Compound  Symmetry  Theory  Magnitude of the longitudinal piezoelectric coefficient d33 along c [pC/N]
KNa2PO4  Pmn21  r2SCAN, for one domain at 0 K  10.2